MgSiO3 (R3c) / DFT (PBE) / volume of the conventional unit cell (hexagonal axes): 261.2 Å³ / number of atoms in the cell: 30
Pt2CdGa2 (P-3m1) / HISS / volume of the conventional unit cell: 87.52 Å³ / number of formula units Z: 1 / volume per atom: 17.50 Å³
H$_{6}$HfK$_{2}$ (P$\bar{6}$2m) / PET-OMAD-S (machine-learned potential) / volume of the conventional unit cell (Z = 1): 109.8 Å³
NbNiPdTe$_{3}$ (P2$_{1}$/m) / r2SCAN+rVV10 / volume of the conventional unit cell: 284.5 Å³ / number of formula units Z: 2
fcc Ca (Fm-3m) / PET-OMat-S (machine-learned potential) / volume of the conventional unit cell: 168.2 Å³ / number of atoms in the cell: 4
rock-salt SrTe (Fm$\bar{3}$m) / DFT (PBE) / volume of the conventional unit cell: 303.0 Å³ / number of formula units Z: 4 / volume per atom: 37.88 Å³
Pt$_{2}$Si$_{2}$U (P4/nmm) / DFT (r2SCAN) / volume of the conventional unit cell: 175.2 Å³ / number of atoms in the cell: 10
Au$_{3}$K$_{2}$RbSb$_{2}$ (R$\bar{3}$m) / r2SCAN+rVV10 / volume of the conventional unit cell (hexagonal axes, 24 atoms): 722.2 Å³ / volume per atom: 30.09 Å³
C$_{2}$Ge$_{2}$SiSn (P1) / DFT (r2SCAN) / volume of the conventional unit cell: 194.2 Å³ / number of formula units Z: 2 / volume per atom: 16.19 Å³
CdGa$_{2}$La$_{3}$Rh$_{2}$ (Amm2) / BEEF-vdW / volume of the conventional unit cell (Z = 2): 397.3 Å³ / volume per atom: 24.83 Å³
B$_{2}$Co (P6$_{3}$/mmc) / rVV10 / volume of the conventional unit cell (Z = 2): 47.07 Å³ / volume per atom: 7.845 Å³
ordered CdTe$_{0.5}$S$_{0.5}$ (P$\bar{4}$m2) / PET-OMat-S (machine-learned potential) / volume of the conventional unit cell: 123.9 Å³ / number of atoms in the cell: 4 / volume per atom: 30.98 Å³